Computed values

1. orthorhombic CdHgS2 in Pmn2_1, #31: Stillinger-Weber (force field) unit-cell volume 199.9 Å³, number of formula units Z 2
2. orthorhombic Ag3Cu3Ga2 in Pmmm, #47: LDA unit-cell volume 111.0 Å³, number of atoms in the cell 8, volume per atom 13.88 Å³
3. K3ZnBr5 in I4/mcm: r2SCAN+rVV10 unit-cell volume (Z = 4) 1116 Å³
4. K3InBiAs in Pmc21: r2SCAN unit-cell volume (Z = 2) 402.0 Å³
5. Zn2(NH2)F3 in C2: r2SCAN unit-cell volume (Z = 2) 183.5 Å³
6. tetragonal TiSiN in I4_1md, #109: r2SCAN (remark: doubtful) unit-cell volume 136.3 Å³, number of atoms in the cell 12, volume per atom 11.36 Å³
7. MnPt in P4/mmm: BEEF-vdW unit-cell volume 30.22 Å³, number of formula units Z 1
8. Hf(SeO3)2 in P-3: PBE unit-cell volume 172.2 Å³, number of formula units Z 1
9. G-phase Hf6Co16Ge7: PBE unit-cell volume (Z = 4) 1527 Å³
10. trigonal BAl2AsSb2 in P3m1, #156: PET-OMAD-S (machine-learned potential) unit-cell volume (6 atoms) 138.9 Å³
11. monoclinic Mo3PtS7Te in Pm, #6: r2SCAN+D3(BJ) unit-cell volume (Z = 1) 237.5 Å³, volume per atom 19.79 Å³
12. orthorhombic CaLaAg4 in Imm2, #44: r2SCAN unit-cell volume (Z = 2) 285.4 Å³, volume per atom 23.78 Å³